Calculated properties

| Compound | Space group | Method | Remark | Result |
|---|---|---|---|---|
| cobalt gallium fluoride (CoGa₂F₉) | C2/m, No. 12 | r²SCAN+U | - | conventional cell volume 323.0 Å³; number of atoms in the cell 24 |
| cobalt beryllium phosphide (Co₃Be₂P) | P2₁2₁2₁, No. 19 | r²SCAN | - | conventional cell volume (24 atoms) 225.8 Å³ |
| Mg-Pt compound MgPt₅ | Cmmm, No. 65 | EAM (force field) | - | conventional cell volume (Z = 2) 185.2 Å³ |
| As1 Sb1 | R3m, No. 160 | PET-OMat-S (machine-learned potential) | - | conventional cell volume (hexagonal axes) 158.9 Å³; number of formula units Z 3; volume per atom 26.49 Å³ |
| strontium lanthanum oxide (SrLa₂O₄) | P3m1, No. 156 | r²SCAN+rVV10 | - | conventional cell volume 584.2 Å³; number of formula units Z 5 |
| barium calcium magnesium telluride (BaCaMgTe₃) | Pnma, No. 62 | r²SCAN | - | conventional cell volume 849.1 Å³; number of formula units Z 4; volume per atom 35.38 Å³ |
| Co4MnVS8 | R3m | GGA-PBEsol | doubtful | conventional cell volume (hexagonal axes) 598.6 Å³; number of formula units Z 3 |
| Y6Ir5Ag | Immm | r²SCAN | - | conventional cell volume 490.3 Å³; number of formula units Z 2 |
| Ru-Zn-Al compound Ru₂ZnAl₃ | P4/mmm, No. 123 | GGA-PBEsol | - | conventional cell volume 81.43 Å³; number of formula units Z 1 |
| calcium magnesium palladium silicide (CaMgPd₂Si₂) | P3̄m1, No. 164 | r²SCAN | - | conventional cell volume (Z = 1) 109.3 Å³ |
| CaPbMg14Te16 | P-4m2 | r²SCAN | - | conventional cell volume (32 atoms) 1126 Å³; volume per atom 35.18 Å³ |
| titanium tantalum carbide (Ti₅TaC₃) | C2/m, No. 12 | r²SCAN | - | conventional cell volume 477.7 Å³; number of atoms in the cell 36; volume per atom 13.27 Å³ |
| Sc-Zr-In compound ScZr₄In | Cmmm, No. 65 | r²SCAN | - | conventional cell volume (12 atoms) 276.1 Å³ |
| Na2Zn4W4SiO16F6 | C2/m | r²SCANh | - | conventional cell volume 743.2 Å³; number of formula units Z 2; volume per atom 11.26 Å³ |
| KI | Pm-3m | SCAN | - | conventional cell volume (Z = 1) 77.52 Å³ |
| niobium selenide (NbSe₂) | P6̄m2, No. 187 | r²SCAN+D4 | - | conventional cell volume 272.5 Å³; number of formula units Z 4 |
| copper iron rhodium oxide (Cu₂FeRh₃O₇) | R3m, No. 160 | r²SCAN+U | - | conventional cell volume (hexagonal axes) 447.3 Å³; number of atoms in the cell 39 |
| H4 Mg4 P3 Ra4 Sb1 | P3m1, No. 156 | SOGGA | - | conventional cell volume 360.4 Å³; number of atoms in the cell 16 |
| V2Ru3 | I4/mmm | GGA-PBEsol | - | conventional cell volume (Z = 2) 133.4 Å³ |
| V3NiSb4 | Pma2 | r²SCAN | - | conventional cell volume (Z = 2) 320.2 Å³; volume per atom 20.01 Å³ |
| Br1 F2 I1 O2 Sn4 | Cmm2, No. 35 | GGA-PBEsol | - | conventional cell volume (20 atoms) 413.3 Å³; volume per atom 20.66 Å³ |
| MnTi2S6 | P-3m1 | r²SCAN+rVV10 | - | conventional cell volume 170.3 Å³; number of formula units Z 1 |
| barium yttrium iron oxide (Ba₂YFe₃O₇) | C2/m, No. 12 | PBE+U | - | conventional cell volume (52 atoms) 745.2 Å³ |
| SrFeOSe | Pnma | r²SCAN | - | conventional cell volume 333.6 Å³; number of formula units Z 4; volume per atom 20.85 Å³ |
| Ca-Cu-Zn compound Ca₃Cu₂Zn₄ | C2/m, No. 12 | r²SCAN | - | conventional cell volume 369.9 Å³; number of atoms in the cell 18 |
| samarium cobalt nickel boride (Sm₂Co₁₂Ni₉B₆) | Fm3̄m, No. 225 | GGA-PBE | - | conventional cell volume (Z = 4) 1226 Å³ |
| gallium chloride (GaCl₃) | C2/m, No. 12 | HSE | - | conventional cell volume 588.5 Å³; number of atoms in the cell 16 |
| cubic MnZrF₆ | - | r²SCAN+U | - | conventional cell volume 561.3 Å³; number of formula units Z 4 |
| ZnAl2O4 spinel | Fd-3m | DFT-LDA | - | conventional cell volume 516.9 Å³; number of atoms in the cell 56; volume per atom 9.230 Å³ |
| Li-In compound LiIn₃ | P6₃/mmc, No. 194 | PET-OMat-S (machine-learned potential) | - | conventional cell volume (Z = 2) 193.8 Å³ |
| barium lanthanum platinum germanide (BaLaPt₄Ge₄) | Pm, No. 6 | r²SCAN | - | conventional cell volume (10 atoms) 202.5 Å³ |
| As1 Ba1 I1 Pb1 | Pmm2, No. 25 | TPSS | - | conventional cell volume 206.1 Å³; number of atoms in the cell 4 |